Calculated properties

Ni5Ga3Ge2 in Cmcm / DFT-r2SCAN / average Bader charge of Ni: -0.26 e / average Bader charge of Ga: 0.37 e / average Bader charge of Ge: 0.11 e
tetragonal CaMgAu in P4/nmm, tetragonal / DFT-r2SCAN / average Bader charge of Ca: 1.38 e / average Bader charge of Mg: 1.42 e / average Bader charge of Au: -2.80 e
orthorhombic Fe5Ni6Ga in Immm, orthorhombic / DFT-r2SCAN / average Bader charge of Fe: 0.34 e / average Bader charge of Ni: -0.33 e / average Bader charge of Ga: 0.24 e
orthorhombic Sc6PdAu5 in Cmmm, orthorhombic / DFT-r2SCAN / average Bader charge of Sc: 1.65 e / average Bader charge of Pd: -1.44 e / average Bader charge of Au: -1.69 e
Cs2ReH9 in P-62m / DFT-r2SCAN / average Bader charge of Cs: 0.85 e / average Bader charge of Re: 1.24 e / average Bader charge of H: -0.33 e
triclinic C2H7CeO8S in P-1, triclinic / r2SCAN+rVV10 / average Bader charge of Ce: 2.33 e / average Bader charge of H: 0.40 e / average Bader charge of C: 0.80 e / average Bader charge of O: -1.35 e / average Bader charge of S: 4.09 e
NiPt3 in I4/mmm / DFT-r2SCAN / average Bader charge of Ni: 0.51 e / average Bader charge of Pt: -0.17 e
cubic Ir2ZnSi in Fm-3m, cubic / DFT-r2SCAN / average Bader charge of Ir: -0.92 e / average Bader charge of Zn: 0.68 e / average Bader charge of Si: 1.16 e
monoclinic K3CrBr6 in P21/c, monoclinic / r2SCAN+U+rVV10 / average Bader charge of K: 0.85 e / average Bader charge of Cr: 1.52 e / average Bader charge of Br: -0.68 e
orthorhombic Ti2AlB2 in Cmmm, orthorhombic / DFT-r2SCAN / average Bader charge of Ti: 1.31 e / average Bader charge of Al: 0.27 e / average Bader charge of B: -1.45 e
monoclinic RbCeGeS4 in P21/m, monoclinic / r2SCAN+rVV10 / average Bader charge of Rb: 0.84 e / average Bader charge of Ce: 1.92 e / average Bader charge of Ge: 1.39 e / average Bader charge of S: -1.04 e
monoclinic Sc4FePd in C2/c, monoclinic / DFT-r2SCAN / average Bader charge of Sc: 1.25 e / average Bader charge of Fe: -2.39 e / average Bader charge of Pd: -2.61 e